First-principles data

When Er5S7 (C2/m) is calculated with r2SCAN, the real relative permittivity (n² − k²) at 633 nm is 4.2 and the imaginary permittivity ε″ at 633 nm is 1.5.

When SrSb2 (P21/m) is calculated with r²SCAN+rVV10, the real relative permittivity (n² − k²) at 633 nm is 9.8 and the imaginary permittivity ε″ at 633 nm is 17.

We ran r2SCAN on SrPd3As (P4/nmm) and found that its real relative permittivity (n² − k²) at 633 nm is 1.6 and its imaginary permittivity ε″ at 633 nm is 17.

When La2Pd2SnP (P-6m2) is calculated with r2SCAN, the real relative permittivity (n² − k²) at 633 nm is 4.2 and the imaginary permittivity ε″ at 633 nm is 13.

When Na2Po5 (C2/m) is calculated with r²SCAN+rVV10, the real relative permittivity (n² − k²) at 633 nm is 0.02 and the imaginary permittivity ε″ at 633 nm is 14.

When Al3C (R-3m) is calculated with r2SCAN, the real relative permittivity (n² − k²) at 633 nm is -5.9 and the imaginary permittivity ε″ at 633 nm is 19.

When Zr2Ru5B2Sb (P4/mbm) is calculated with r2SCAN, the real relative permittivity (n² − k²) at 633 nm is 17 and the imaginary permittivity ε″ at 633 nm is 22.

When BaRhBiSb (Cmcm) is calculated with r²SCAN+rVV10, the real relative permittivity (n² − k²) at 633 nm is 1.3 and the imaginary permittivity ε″ at 633 nm is 16.